Calculated properties

orthorhombic V₂O₅ (Ama2, orthorhombic) / G0W0 from r2SCAN, with spin-orbit coupling where it matters, at 300 K / m*_DOS (electrons, G0W0): 1.10 m_e
1T-PtS₂ / G0W0 from r2SCAN, with spin-orbit coupling where it matters, at 300 K / m*_DOS (electrons, G0W0): 1.38 m_e